1. In2GaCrBr6 (space group R-3): r²SCAN+U+rVV10 mean electron mass 1.80 electron masses
2. barium calcium titanium oxide BaCa2Ti2O7 (space group I4/mmm, #139): r2SCAN volume 13 Å³ per atom
3. TaNb2Zn intermetallic (space group P4/mmm, #123): r2SCAN field gradient Vzz (Ta) 8.84 ×10²¹ V/m², field gradient's asymmetry (Ta) 0.00, quadrupole coupling size (Ta) 678 MHz, highest NQR line (Ta) 145 MHz, field gradient Vzz (Nb) 4.65 ×10²¹ V/m², field gradient's asymmetry (Nb) 0.00
4. Zr2SnSSe5 (space group P3m1, #156): DSH calculated band gap 1.2 eV